compound  symmetry  case  method  remark  result  measured
niobium sulfide (Nb5S4)  No. 87  substitutional P impurity at the S site, on 1 of 12 sublattice sites  rMS-RPBEl  doubtful: it includes the strain energy of another functional's geometry  substitution energy E_sub -0.10 eV  -
K3NaW2O8  C2/c  -  DFT-r2SCAN  -  energy above the convex hull 4 meV/atom; E_coh 5.38 eV per atom; calculated density 4.42 g/cm^3; SOC-corrected formation energy -2.353 eV per atom  -
TeS7Cl2  Pnma  -  r²SCAN with spin–orbit coupling  -  electronic band gap at the r2SCAN+SOC level 2.30 eV  -
lanthanum zinc germanide (La3Zn2Ge4)  No. 12  -  DFT-r2SCAN  -  modulus of rigidity 54.5 GPa; E-modulus 132 GPa; Poisson ratio 0.21; calculated density 6.71 g/cm^3; B 76.3 GPa; elastic anisotropy (universal index) 0.15  -
TiGeO4  No. 65  temperature: 600 K  DFT-r2SCAN  -  grain-interior phonon thermal conductivity parallel to a at 100 nm grain size 4.6 W/(m·K); lattice thermal conductivity κL of an individual 100 nm crystallite along the b axis 6.1 W/(m·K); lattice thermal conductivity κL of an individual 100 nm crystallite along the c axis 10 W/(m·K)  -
lead molybdenum oxide (Pb2MoO4)  No. 139  -  DFT (LDA)  -  DOS within ~0.2 eV of EF 0.397 states/eV per atom  -
TiZrSnC  P63mc  -  DFT-PBEsol  -  E_f -0.83 eV per atom  -
SiGe (Ge fraction 0.1875)/SiGe (Ge fraction 0.34375), strained to Si0.75Ge0.25 (001)  -  -  HSE06 with spin–orbit coupling  -  CBO (Si0.65625Ge0.34375 − Si0.8125Ge0.1875) 0.127 eV; VBO (Si0.8125Ge0.1875 − Si0.65625Ge0.34375) -0.138 eV; theoretical bandgap of Si0.8125Ge0.1875 1.01 eV; theoretical bandgap of Si0.65625Ge0.34375 0.996 eV  -
LaPtCu4  P-6m2  -  DFT-r2SCAN  -  K0 125 GPa  -
alpha-nickel sulphide  -  -  r²SCANh  -  site-resolved spin magnetic moment of Ni 1.41 μB  ordered moment = 1.7 μB (NiAs type, for Ni, low-temperature phase, approximate)
cesium cadmium hydride (Cs3CdH5)  No. 140  -  DFT-r2SCAN  -  Pugh's ductility index (B/G) 1.49; longitudinal wave speed cL 2.53 km s⁻¹; speed of sound (transverse waves) 1.50 km s⁻¹; average acoustic velocity 1.67 km s⁻¹; Debye temperature 170 K; κ_min 0.36 W/(m·K)  -
C8H8HgN4S2  No. 43  -  r²SCAN+rVV10  -  E_f 0.04 eV per atom  -
HfZrAuZn intermetallic  No. 38  -  DFT-r2SCAN  -  unscreened plasma energy of the conduction electrons 3.83 eV; unscreened plasma energy (minimum over polarisation directions) 2.56 eV; lowest plasmon energy 14.55 eV; −Re(ε)/Im(ε) at a wavelength of 633 nm 0.20; solar absorptance of an opaque sample 44 %; light transmittance τv of a 10 nm layer 34 %  -
BiSb3S6  No. 11  electrons in the conduction band  HSE06 with spin–orbit coupling  -  absolute Seebeck coefficient S(T = 600 K) at doping level N = 1e+18 cm⁻³ -515 uV/K; absolute Seebeck coefficient S(T = 600 K) at doping level N = 1e+19 cm⁻³ -319 uV/K; absolute Seebeck coefficient S(T = 600 K) at doping level N = 1e+20 cm⁻³ -140 uV/K  -
P4/mmm Sr2Nb5O9(001)/Pnnm In4Se3(010) junction  -  -  r²SCAN+rVV10  this method failed a lab check: work of separation  ideal work of separation (W_sep) 0.61 J/m^2  -
KAg2SbS4  No. 121  -  r²SCAN+D4  -  E_f -0.48 eV per atom  -
barium sulphate  No. 62  -  BLYP  from a calculation that gave no moduli  C11 75.6 GPa; C12 36.4 GPa; C13 32.8 GPa; C33 86.2 GPa; C44 -3.3 GPa; C66 13.9 GPa  -
Cs2Zn4V4O15  C2/c  -  DFT-r2SCAN  -  E_f -2.29 eV per atom  -
Sc2MgCo2 intermetallic  No. 71  -  DFT-r2SCAN  -  magnitude of e²qQ/h at the Mg site 12.3 MHz; frequency of the uppermost Mg NQR line 3.55 MHz; electric field gradient Vzz at Co -1.14 ×10²¹ V/m²; EFG asymmetry parameter η at the Co site 0.66; magnitude of e²qQ/h at the Co site 11.5 MHz; frequency of the uppermost Co NQR line 2.36 MHz  -
rhodium tin bismuth telluride (Rh7SnBi2Te2)  No. 12  -  DFT-r2SCAN  -  occupation n_4d per Rh atom 8.4; rhodium 4d band centre (filled states only, Fermi level at zero) -2.36 eV; occupation n_5s per Sn atom 1.3; tin 5s band centre (filled states only, Fermi level at zero) -8.26 eV; occupation n_5p per Sn atom 2.5; tin 5p band centre (filled states only, Fermi level at zero) -4.19 eV  -
SnNb2O6  C2/c  -  DFT-r2SCAN  -  effective electron mass in the b direction 1.8 m_e; electron mass 34° off the ab-plane normal 2.1 m_e; electron mass 34° off the a-axis 4.7 m_e  -
Na2SCl4IBr  No. 79  -  SOGGA  doubtful  conduction-band effective mass 0.34 m_e  -
CaS3O10  No. 14  -  DFT-HSE06  -  theoretical band gap Eg 7.28 eV  -
HfZr4C4O  No. 139  -  SCAN  doubtful: it includes the strain energy of another functional's geometry  E_f -1.41 eV per atom  -